Simulation summary

r2SCAN run on Ge2 Hf1 Li2 Rh2 Ti1 (P-4m2) finished: volume = 14 Å³/atom
r2SCAN run on Y5Ni2In (I4/mcm) finished: electrons outside the atoms per formula unit = 0.05
optB86b-vdW run on Cr2 Ta5 (R-3m), (0001) plane strained biaxially by -1.5% finished: density of states within about 0.2 eV of the Fermi level = 1.119 states/eV per atom
HSE06 run on CsYZnBr6 (P312) finished: calculated band gap = 4.7 eV
r2SCAN run on Bi2 La1 Rh2 (P4/nmm) finished: states at Fermi level with spin-orbit coupling = 0.61 per eV per atom
r2SCAN run on La3MnFeS7 (P63), (10-10) surface, ending in S over S and La, from the bulk band edges finished: surface electron affinity = 4.4 eV
r2SCAN run on Fe1 Sn2 (Fddd) finished: formation energy = 0.2 eV/atom
r²SCAN+rVV10 run on Al1 Sb2 Te1 (P4/mmm), (001)-oriented surface finished: work function = 4.5 eV
r2SCAN run on Ba2 O8 Pb3 (C2/m) finished: volume = 18 Å³/atom
PBEsol run on Cd1 Pb1 S2 (P3m1), 2 GPa finished: electron effective mass = 0.38 m_e
r²SCAN+rVV10 run on Ag3 Nb1 Se2 Te2 (Cmm2) finished: formation energy = -0.3 eV/atom
r2SCAN run on Ca1 Ge4 Mn4 Y1 (P4/mmm) finished: mean Bader charge (Ca) = 1.42 e, mean Bader charge (Y) = 1.70 e, mean Bader charge (Mn) = 0.42 e, mean Bader charge (Ge) = -1.20 e
r²SCAN+rVV10 run on rutile IrO2(101)/monoclinic ZrO2(110) (remark: this method failed a lab check: work of separation) finished: work of separation = 1.61 J/m²
r2SCAN run on Co1 Pt1 Sn4 (P4/mmm) finished: states at the Fermi level per eV per atom of its element (Co 3d) = 0.42, states at the Fermi level per eV per atom of its element (Pt 5d) = 0.087, states at the Fermi level per eV per atom of its element (Sn 5s) = 0.048, states at the Fermi level per eV per atom of its element (Sn 5p) = 0.19
HSE06 + spin-orbit coupling run on As1 Ba1 Cu1 (P6_3/mmc) finished: undoped Seebeck coefficient (300 K) = 51 μV/K, undoped Seebeck coefficient (600 K) = 26 μV/K, undoped Seebeck coefficient (900 K) = 29 μV/K
r²SCAN+rVV10 with HSE06 band edges run on fcc Pd(110)/orthorhombic BaH2(100) interface (remark: this method failed a lab check: a barrier's change between two metals on one substrate) finished: electron barrier = 1.74 eV, hole barrier = 2.14 eV
r²SCAN with HSE06 band edges run on BaSi2O5 (Pnma), Ba vacancy finished: transition level above valence band (-1/-2) = 2.52 eV, transition level below conduction band (-1/-2) = 4.09 eV
r2SCAN run on O7 P2 Sn1 (P-1) finished: highest polar longitudinal frequency = 1284 cm-1
r2SCAN run on Co1 Ho2 In8 (P4/mmm), (101)-oriented surface, In termination above In and Ho finished: work function = 4.1 eV
r2SCAN run on Ga2 Ge1 O5 (Pnnm) finished: gap slope with pressure = 36.2 meV/GPa, calculated gap slope with log volume = -4.83 eV, calculated least direct gap slope with log volume = -4.83 eV, hydrostatic bulk modulus = 133 GPa
r²SCAN+rVV10 run on Cd4AsSe2I (I-42m) finished: magnetic moment = 0.0 μB/atom
r2SCAN run on O7 Ra1 U2 (I4_1/amd) finished: field gradient Vzz (Ra) = 4.15 ×10²¹ V/m², field gradient's asymmetry (Ra) = 0.00, field gradient Vzz (U) = -86.5 ×10²¹ V/m², field gradient's asymmetry (U) = 0.17
r2SCAN run on Al5 Cu5 Y2 (Pmmm) finished: states at the Fermi level = 0.27 per eV per atom
r2SCAN run on P1 S2 Se3 Y6 (C2/m) finished: states at the Fermi level per eV per atom of its element (Y 4d) = 0.63, states at the Fermi level per eV per atom of its element (P 3p) = 0.051, states at the Fermi level per eV per atom of its element (Se 4p) = 0.075, states at the Fermi level per eV per atom of its element (S 3p) = 0.049
r²SCAN+rVV10 run on Cu2 S2 Sn1 Te2 Zn1 (C2) finished: volume = 24 Å³/atom
r2SCAN run on Ba1 La1 N4 Tc1 (P2_1/m) finished: energy above hull = 0.0 meV/atom, cohesive energy = 5.47 eV/atom, density = 5.50 g/cm³
r2SCAN run on B2 Be3 Li2 O8 Zn1 (P-4) finished: volume = 8 Å³/atom
r2SCAN run on P4 Ru1 (C222_1) finished: calculated smallest direct gap = 1.484 eV [measured: P4 Ru1 (r, CdP4 type, P21/c): band gap = 0.38 eV (powder, 300 to 500 K, thermal gap, twice the resistivity activation energy, resistivity vs temperature)]
r2SCAN run on Cu1 Ge8 Y4 (Pmm2) finished: absorption of a small sphere in water (400 to 700 nm) = 16 μm²/μm³, absorption of a small sphere in water (700 to 1350 nm) = 5.3 μm²/μm³
r²SCAN+rVV10 run on Bi7 Te1 (P-3m1) finished: density = 9.35 g/cm³, energy above competing phases = 2 meV/atom, cohesive energy = 2.60 eV/atom, states at Fermi level = 0.06 per eV per atom
r²SCAN + spin-orbit coupling run on TlAl3S5 (C2/m) finished: valence spin splitting = 0.00 meV, valence spin splitting coefficient α = 0.00 eV Å, conduction spin splitting = 0.00 meV, conduction spin splitting coefficient α = 0.00 eV Å
r2SCAN run on Al7 In1 Y12 (I4/mcm) finished: nearest neighbours (Al–Al) = 2.79 Å, nearest neighbours (Y–Al) = 2.99 Å, nearest neighbours (Y–In) = 3.31 Å